A random alloy of V0.5Sn0.5O2 in Pmma was studied in DFT-HSE06, where its calculated band gap E_g equals 2.19 eV.

InSc2LaN4 in I4/mmm, no. 139 was studied in DFT-r2SCAN (remark: doubtful), where its directionally averaged hole effective mass (harmonic mean) equals 0.591 m0.

SnTi17 in Cmme, no. 67 (dopants far apart) was studied in DFT-r2SCAN, where its DOS within ~0.4 eV of E_F equals 1.027 states/eV per atom and its binding energy E_b of the defect pair (negative for attraction) equals 0.082 eV.

Within DFT-r2SCAN, ZnCuPt3 in C2/c, no. 15 is found to have an avg. Bader vol. (Pt) of 16.9 Å^3, an avg. Bader vol. (Cu) of 10.3 Å^3 and an avg. Bader vol. (Zn) of 9.9 Å^3.